Computed values

DFT-r2SCAN gives CoNiGeSi in Pmm2 a volume of the conventional unit cell of 47.55 Å³ and a number of formula units Z of 1.

HSEsol gives W$_{2}$VMo in F-43m, cubic a unit cell volume (16 atoms) of 235.8 Å³.

SOGGA gives Pb8Sn2Se6TeS3 in Pm a cell volume of 544.2 Å³, a number of formula units Z of 1 and a volume per atom of 27.21 Å³.

r²SCAN+rVV10 gives C$_{12}$H$_{9}$InO$_{6}$ in Pmc2$_{1}$, orthorhombic a conventional cell volume (Z = 2) of 533.1 Å³.

DFT-HSE06 predicts that BeZn3S4 in P-43m has a unit cell volume (8 atoms) of 147.3 Å³.

DFT-r2SCAN gives RuCaAsF in P4/nmm, tetragonal a conventional cell volume (8 atoms) of 133.2 Å³.

DFT-r2SCAN gives GaInZn$_{2}$O$_{5}$ in P6$_{3}$/mmc, hexagonal a conventional cell volume (Z = 2) of 211.0 Å³ and a volume per atom of 11.72 Å³.

DFT-PBEsol gives β-SnB$_{4}$O$_{7}$ a unit cell volume of 204.0 Å³ and a number of atoms in the cell of 24.

DFT (LDA) predicts that FeAl4 in I4/m has a unit cell volume of 134.1 Å³ and a number of formula units Z of 2.

DFT-PBE predicts that Ti$_{3}$ZrN$_{4}$ in C2/m, monoclinic has a volume of the unit cell (16 atoms) of 164.5 Å³.

DFT (LDA) predicts that In$_{2}$Au$_{2}$Sb in P-3m1, trigonal has a unit cell volume of 113.7 Å³, a number of formula units Z of 1 and a volume per atom of 22.74 Å³.

OFR2 gives V$_{2}$B in I4/mcm, tetragonal a cell volume V (Z = 4) of 124.1 Å³ and a volume per atom of 10.34 Å³.

BLYP gives zincblende MgS a unit cell volume (Z = 4) of 189.7 Å³.

r²SCAN+rVV10 predicts that CsBiO3 in P63/mmc has a volume of the unit cell of 211.2 Å³, a number of formula units Z of 2 and a volume per atom of 21.12 Å³.

MACE-MPA-0 (machine-learned potential) predicts that half-Heusler NiTiGe has a volume of the unit cell of 181.8 Å³, a number of formula units Z of 4 and a volume per atom of 15.15 Å³.

rVV10 predicts that ScGe$_{2}$SbS$_{5}$ in P3m1, trigonal has a unit-cell volume (9 atoms) of 199.8 Å³ and a volume per atom of 22.20 Å³.

B3PW91 predicts that double perovskite YBa$_{2}$SbO$_{6}$ has a conventional cell volume of 599.9 Å³ and a number of atoms in the cell of 40.

DFT (LDA) gives MoTi$_{3}$Si$_{2}$ in Fmm2, orthorhombic a unit cell volume (Z = 4) of 345.4 Å³.

r²SCANh gives LiMgTiNbO6 in R3 a volume of the conventional unit cell (hexagonal axes) of 315.6 Å³ and a number of atoms in the cell of 30.

DFT-HSE06 gives AlTl$_{4}$AgSe$_{8}$ in P-42m, tetragonal a cell volume V (Z = 1) of 417.1 Å³.

MACE-MPA-0 (machine-learned potential) gives Cd$_{2}$SrAs$_{2}$ in P-3m1, trigonal a volume of the unit cell (Z = 1) of 132.3 Å³.

r²SCAN+rVV10 gives CdBaO$_{2}$ in P3$_{1}$21, trigonal a unit-cell volume (Z = 3) of 231.7 Å³.

DFT-r2SCAN gives Ni$_{2}$Fe in I4/mmm, tetragonal a conventional cell volume of 65.64 Å³, a number of atoms in the cell of 6 and a volume per atom of 10.94 Å³.

DFT-r2SCAN gives Zn$_{2}$Ni$_{3}$Tm$_{6}$ in I4/mmm, tetragonal a unit cell volume of 446.2 Å³, a number of formula units Z of 2 and a volume per atom of 20.28 Å³.